DFT results

At the DFT (r2SCAN) level, recoil-free γ-ray resonance absorption by iridium-193 in KNiIrF6 (Imma) shows an Ir Mössbauer shift δ (w.r.t. Ir metal) of -2.90 mm/s.
At the DFT (r2SCAN) level, recoil-free γ-ray resonance absorption by iridium-193 in TaIrB3 (Cmcm) shows an Ir Mössbauer shift δ (w.r.t. Ir metal) of -1.07 mm/s.
At the DFT (r2SCAN) level, the 193Ir Mössbauer spectrum of Ti2Fe2Ir2GaAl (P-4m2) shows an Ir Mössbauer shift δ (w.r.t. Ir metal) of 0.79 mm/s.
At the DFT (r2SCAN) level, recoil-free γ-ray resonance absorption by iridium-193 in Ca2IrPdAl4 (Amm2) shows an Ir Mössbauer shift δ (w.r.t. Ir metal) of 1.15 mm/s.
According to DFT (r2SCAN), recoil-free γ-ray resonance absorption by iridium-193 in YIrGe2 (Immm) has an Ir Mössbauer shift δ (w.r.t. Ir metal) of 0.17 mm/s.
According to DFT (r2SCAN), recoil-free γ-ray resonance absorption by iridium-193 in Ni3IrZn4 (Pmmm) has an Ir Mössbauer shift δ (w.r.t. Ir metal) of -0.88 mm/s.